HSEsol predicts that InAg2 [Cm] has a unit cell volume of 222.2 Å³, a number of atoms in the cell of 12 and a volume per atom of 18.52 Å³.
r2SCAN meta-GGA gives TlSe-type thallium indium selenide a unit cell volume (Z = 4) of 461.6 Å³.
PET-OMAD-S (machine-learned potential) gives LaKO2 [R-3m] a unit cell volume (hexagonal axes, 12 atoms) of 215.7 Å³ and a volume per atom of 17.97 Å³.
optB86b-vdW gives In3Te4 [R-3m] a unit cell volume (hexagonal axes, Z = 3) of 650.3 Å³.
LAK gives CdMgTe2 [P-4m2] a unit cell volume of 143.9 Å³ and a number of formula units Z of 1.
PET-OMat-S (machine-learned potential) gives LaRuIrGa2 [I-4m2] a unit cell volume of 192.2 Å³ and a number of atoms in the cell of 10.
DFT-LDA predicts that SnZnAsSb [I2_12_12_1] has a unit cell volume (16 atoms) of 438.6 Å³.
HSE06 hybrid DFT predicts that RbYO2 [R-3m] has a unit cell volume (hexagonal axes) of 204.6 Å³ and a number of formula units Z of 3.
r2SCAN meta-GGA gives Sr2KSi4O10F [P2_1/c] a unit cell volume (72 atoms) of 1048 Å³.
MACE-MPA-0 (machine-learned potential) gives Na2CdGeS4 [I-42m] a unit cell volume of 354.3 Å³ and a number of formula units Z of 2.
DFT-LDA gives ZnHg2Cd2Se5 [R3m] a unit cell volume (hexagonal axes) of 802.5 Å³, a number of formula units Z of 3 and a volume per atom of 26.75 Å³.
DFT (PBE) predicts that Co4GeSi3 [R3] has a unit cell volume (hexagonal axes) of 270.1 Å³ and a number of atoms in the cell of 24.
DFT (PBE) gives lithium hydride [Fm-3m] a unit cell volume of 65.34 Å³, a number of atoms in the cell of 8 and a volume per atom of 8.167 Å³.
DFT (PBEsol) predicts that CoLaGe [P4/nmm] has a unit cell volume (Z = 2) of 118.8 Å³ and a volume per atom of 19.80 Å³.
r2SCAN+rVV10 gives Hg2TeS [P3m1] a unit cell volume of 120.3 Å³ and a number of formula units Z of 1.
PBE+U predicts that Mn2BaGe2O8 [P-1] has a unit cell volume of 207.3 Å³, a number of formula units Z of 1 and a volume per atom of 15.95 Å³.
r2SCAN+D4 predicts that MoZn8P8Se7S16 [Cm] has a unit cell volume of 1695 Å³, a number of atoms in the cell of 80 and a volume per atom of 21.19 Å³.
GFN1-xTB (tight binding) predicts that HfTi5CN5 [P3m1] has a unit cell volume (12 atoms) of 113.4 Å³.
PET-OMat-S (machine-learned potential) predicts that LiVSSe [Cm] has a unit cell volume (8 atoms) of 130.3 Å³.
DFT (PBE) gives YBeSi [P63/mmc] a unit cell volume (6 atoms) of 104.7 Å³.
MACE-MPA-0 (machine-learned potential) gives TiZrCaPbO6 [F-43m] a unit cell volume (Z = 4) of 534.5 Å³.
DFT (PBEsol) gives Nb2Zr2Ca2SrO12 [R-3m] a unit cell volume (hexagonal axes) of 780.1 Å³, a number of atoms in the cell of 57 and a volume per atom of 13.69 Å³.
DFT (PBEsol) gives aluminium orthovanadate [Fd-3m] a unit cell volume of 526.7 Å³ and a number of formula units Z of 8.
r2SCAN meta-GGA gives NaK2SbCl6 [Fm-3m] a unit cell volume of 1192 Å³ and a number of formula units Z of 4.
HSE06 hybrid DFT predicts that Zn6S3Se2Te [P3m1] has a unit cell volume of 269.5 Å³ and a number of formula units Z of 1.
DFT (PBEsol) predicts that Lu4Al3GaC4 [Cm] has a unit cell volume of 357.3 Å³ and a number of formula units Z of 2.
r2SCAN meta-GGA predicts that Ta4Cu3O12 [C2/m] has a unit cell volume (Z = 2) of 549.9 Å³.
vdW-DF3-opt2 gives Ru2Ba2AsPF2 [Imma] a unit cell volume (32 atoms) of 639.0 Å³.
r2SCAN meta-GGA gives Mg2SeTe [P4/mmm] a unit cell volume of 94.13 Å³ and a number of formula units Z of 1.
r2SCAN+rVV10 predicts that SrCsPSeS3 [Pnma] has a unit cell volume of 810.9 Å³ and a number of formula units Z of 4.
DFT-LDA predicts that YAl2B2N5 [Imm2] has a unit cell volume of 183.7 Å³ and a number of formula units Z of 2.
HISS predicts that Al3Cu2Mn [Cmmm] (remark: doubtful: it relaxed to a cell whose proportions differ from the given one's by over 8%) has a unit cell volume of 169.1 Å³ and a number of atoms in the cell of 12.